First-principles data

| Crystal | Space group | Method | Result |
|---|---|---|---|
| HfSi3O8 | C2/m, no. 12 | SevenNet-l3i5 (machine-learned potential) | cell volume (24 atoms) 217.8 Å³; volume per atom 9.076 Å³ |
| Ni2FeCr | I4/mmm, no. 139 | DFT-r2SCAN | cell volume 91.28 Å³; number of atoms in the cell 8 |
| LiFeAs (lithium iron arsenide) | P4/nmm, no. 129 | SevenNet-l3i5 (machine-learned potential) | cell volume (6 atoms) 90.64 Å³; volume per atom 15.11 Å³ |
| Ti2SiC | P63/mmc | DFT-r2SCAN | cell volume 102.9 Å³; number of atoms in the cell 8 |
| Al2CuAgSe4 | I-4, no. 82 | DFT-HSE06 | cell volume (16 atoms) 373.3 Å³ |
| PtSrGe | Pnma, no. 62 | DFT-r2SCAN | cell volume 258.7 Å³; number of atoms in the cell 12; volume per atom 21.56 Å³ |
| Ni4Co | I4/m, no. 87 | DFT-r2SCAN | cell volume (Z = 2) 105.4 Å³ |
| Al4Ru5Ti | P4/mmm, no. 123 | DFT-PBEsol | cell volume (10 atoms) 133.9 Å³ |
| ZrSc3O | Pm-3m, no. 221 | DFT-PBEsol | cell volume (Z = 1) 89.10 Å³; volume per atom 17.82 Å³ |
| Si7Ge3Sn4 | Imm2, no. 44 | PET-OMat-S (machine-learned potential) | cell volume (28 atoms) 704.3 Å³; volume per atom 25.15 Å³ |
| Hf19N18 | R-3, no. 148 | DFT-r2SCAN | cell volume (hexagonal axes, 111 atoms) 1320 Å³; volume per atom 11.89 Å³ |
| Zn16PdSc2 | R3m, no. 160 | DFT-r2SCAN | cell volume (hexagonal axes, Z = 3) 849.3 Å³ |
| BaTa2Se3S3 | Cm | PET-MAD-S 1.6 (machine-learned potential) | cell volume (Z = 2) 508.1 Å³ |
| MgZnGeSe4 | I-4 | r2SCAN+rVV10 | cell volume (Z = 2) 357.3 Å³; volume per atom 25.52 Å³ |
| Zn2Hf5N3 | R-3m | DFT-r2SCAN | cell volume (hexagonal axes, 30 atoms) 440.7 Å³ |
| LiNa3Cl4 | P-43m, no. 215 | DFT-PBE | cell volume 222.5 Å³; number of formula units Z 1; volume per atom 27.81 Å³ |
| α-tin(II) oxide | - | rev-vdW-DF2 | cell volume 71.67 Å³; number of formula units Z 2 |
| RhMoZrHf | P4mm, no. 99 | PET-OMat-S (machine-learned potential) | cell volume 71.99 Å³; number of formula units Z 1 |
| fcc nickel | - | AM05 | cell volume (4 atoms) 41.30 Å³ |
| Ni2ScB | P6222, no. 180 | DFT-r2SCAN | cell volume (Z = 3) 144.5 Å³ |
| HfSSe | Cm, no. 8 | PET-OMat-S+D3(BJ) (machine-learned potential) | cell volume 690.0 Å³; number of atoms in the cell 30; volume per atom 23.00 Å³ |
| Co4HfZrSi4 | Cmmm | DFT-r2SCAN | cell volume 263.5 Å³; number of formula units Z 2; volume per atom 13.17 Å³ |
| AlGaInAs3 | Cc, no. 9 | DFT-HSE06 | cell volume (24 atoms) 591.0 Å³ |
| ZrAgGa | F-43m | PET-OMat-S (machine-learned potential) | cell volume (12 atoms) 249.3 Å³; volume per atom 20.78 Å³ |